* CaFe₂O₁₄P₄(01-1) (P-1), outermost layer 2 O, subsurface O, from the bulk band edges: r²SCAN+U surface electron affinity (EA) 5.58 eV
* ordered GeSe₀.₂₅S₀.₇₅(001) (Pm), outermost layer Se, subsurface Ge, from the bulk band edges: HSE06 hybrid DFT surface electron affinity (EA) 3.87 eV
* AtFRa(100) (P4/nmm), 9.6 Å thin film: HISS surface electron affinity (EA) 1.79 eV
* magnesium tin fluoride (MgSnF₄) (P-1), (1-10) slab, outermost layer half a plane of Sn₂F₂, subsurface F, from the bulk band edges: r2SCAN meta-GGA surface electron affinity (EA) 2.29 eV